First-principles data

formula & space group & case & functional & remark & result \\
\hline
natalyite (NaVSi₂O₆) & - & - & r2SCANh & - & calculated band gap 2.53 eV \\
ordered Sr₀.₅Ca₀.₅O & P4/mmm & at 4 GPa & rigid-ion Morse (force field) & without LO-TO splitting & maximum zone-center phonon frequency (no LO-TO splitting) 523 cm⁻¹ \\
TiIrAl₅ & P4/mmm & - & mBEEF & - & E_f -0.60 eV atom⁻¹ \\
CaMgPb₂P₄ & I4̄ & - & EV93 & - & harmonic mean of the directional hole effective masses 0.437 m_e \\
Ca₂Ti₂As₂OCl₂ & I4/mmm & -1.5% (001) biaxial strain & DFT-r2SCAN & - & magnetization M 0.14 μB/atom \\
CuAgGeS2Te & Cm & - & DFT-r2SCAN & without LO-TO splitting & maximum zone-center phonon frequency (no LO-TO splitting) 379 cm⁻¹ \\
BaAgIn₂Ga & I4mm & - & DFT-r2SCAN & - & B0 50 GPa \\
Ca4Ni4Sn3 & Cmcm & - & DFT-r2SCAN & - & nearest-neighbour bond length d(Ni–Sn) 2.53 Å; nearest-neighbour bond length d(Ca–Ni) 2.86 Å; nearest-neighbour bond length d(Ca–Sn) 3.07 Å \\
AgCuBr4 & C2/c & - & r2SCAN+U+rVV10 & - & energy above the convex hull 12 meV/atom; ρ 5.05 g/cm^3 \\
Fr₃PdH₅ & P4/mbm & - & DFT-r2SCAN & - & calculated lowest direct bandgap 2.50 eV; calculated band-gap energy (incl. SOC) 2.26 eV; calculated direct gap Eg,dir with spin-orbit coupling included 2.41 eV \\
Cs₂SeSO₅ & P1 & - & G0W0+BSE & - & electron–hole binding energy of the lowest direct excitonic state 2.349 eV; lowest bright exciton energy 4.780 eV; index of refraction at 589 nm (excitons included) 1.586 \\
Cs₃NaGa₄Te₆ & C2/m & - & r2SCANh & - & magnetization M 0.00 μB/atom \\
Al₂TiCl₈ & P2₁/c & - & DFT-HSE06 & - & maximum absolute site-projected moment within Ti spheres 1.56 μB \\
TiMn₃P₂ & C2/m & - & DFT-r2SCAN & - & saturation magnetisation μ_0M_s 0.45 T; spin polarization at the Fermi level 31 % \\
CrAu₄ & C2/m & +3% (001) biaxial strain & DFT-HSE06 & - & average volume per atom 17.7 Å^3/atom \\
BiInF6 & R-3 & - & PET-MAD-S 1.6 (machine-learned potential) & - & B0 17 GPa \\
NbFeNiSi₂ & I4̄m2 & using the ZrFeNiSi₂ cell parameters & DFT-PBEsol & - & lowest q = 0 optical phonon frequency ν_opt (minus sign if imaginary) 113.8 cm⁻¹ \\
VB₂O₄ & Cc & double counting: following, bands: pbesol, kelvin: 600 & PBEsol+DMFT at 600 K & - & magnetic-ion character at the poorer band edge in DMFT, set to 0 if gapless or if a wide band determines the gap 78 % \\
Al3AsSe3 & Cm & - & r2SCAN and r2SCAN+rVV10 & - & index of refraction (polarization at polar angle 25° from z, azimuth 0° from x) 2.448; index of refraction (polarization at polar angle 65° from z, azimuth 180° from x) 2.466; nb 2.475 \\
CsLiPuBr₅ & C2/c & - & r2SCAN+U & - & n(Cs 5p) per atom summed over filled states 6.0; centroid of the occupied Cs 5p PDOS (E_VBM = 0) -7.26 eV; n(Pu 6d) per atom summed over filled states 1.8; n(Pu 5f) per atom summed over filled states 5.2; centroid of the occupied Pu 5f PDOS (E_VBM = 0) -0.66 eV; n(Br 4p) per atom summed over filled states 5.5 \\
Ba₅AuAs & P2₁/m & - & r2SCAN+rVV10 & - & calculated band-gap energy (incl. SOC) 0.00 eV \\
SnTeSe₄ & P2/m & 600 K & r2SCAN+rVV10 & - & 50% quantile of the κL-weighted phonon frequency distribution for a 100 nm grain size 42 cm⁻¹; 90% quantile of the κL-weighted phonon frequency distribution for a 100 nm grain size 115 cm⁻¹ \\
Li₃NbO₄ & I4/mmm & at 3 GPa & DFT-HSE06 & - & calculated band gap 2.58 eV \\
TiPoO₄ & P2/c & - & r2SCANh & - & ion-clamped dielectric constant 6.64; frequency of the softest optical mode at the Brillouin-zone center 46 cm⁻¹; wavenumber of the highest vibrational mode at the Brillouin zone center with TO–LO splitting 747 cm⁻¹ \\
V₂O₃(SeO₃)₂ & P2₁/c & vacant vanadium site, Wyckoff position 4e (0.39, 0.13, 0.63), at the chemical potential limit most favorable to the defect & r2SCAN+rVV10 with HSE06 band edges & - & formation energy with the Fermi level at midgap 5.71 eV \\
GaAlSb2 & Pmm2 & - & DFT-PBEsol & doubtful & ε(0) 17.1 \\
SrZn₅ & P6/mmm & (101̄1) facet, outermost layer a half layer of Zn, subsurface Zn and Zn & DFT-r2SCAN & - & work function φ 4.12 eV \\
Au₅Al & Cmmm & - & DFT-r2SCAN & - & interband contribution to ε2 at 0.5 eV 64; interband contribution to ε2 at 0.75 eV 56; interband contribution to ε2 at 1 eV 32; interband contribution to ε2 at 1.25 eV 13; interband contribution to ε2 at 1.5 eV 7.7; interband contribution to ε2 at 2 eV 8.2 \\
LaNiRhGaSn & P4/nmm & - & DFT-r2SCAN & - & ρ × λ (worst axis) 21.5 ×10⁻¹⁶ Ω m² \\
RbGeBrF₂ & P2₁/m & - & r2SCAN+rVV10 shifted to the HSE06 gap & - & photon energy at which the direct absorption coefficient reaches 1 μm⁻¹ 4.75 eV; calculated absorption threshold measured from the band-gap energy 0.05 eV; photon energy at which the direct absorption coefficient reaches 10 μm⁻¹ 4.78 eV; direct-transition absorption coefficient α(589 nm) 0.00 per μm; ideal solar cell efficiency for a 0.5 μm thick absorber with direct absorption only 0.0 % \\
Pd3Si4 & C2/m & +1% biaxial strain in the (100) plane & PBEsol+DMFT & - & largest persistent d-electron local moment in the paramagnet 0.017 μB; largest instantaneous d-shell magnetic moment 0.765 μB; quasiparticle mass enhancement 1.007 \\
GdYH₂O₂ & I4̄2d & temperature: 300 & DFT-r2SCAN & - & τ_4ph⁻¹/τ_tot⁻¹ for heat-carrying modes (r2SCAN-BTE, T = 300 K) 3.7 %; r2SCAN BTE mean free path Λ50 at 50% thermal conductivity accumulation at 300 K 184.4 nm \\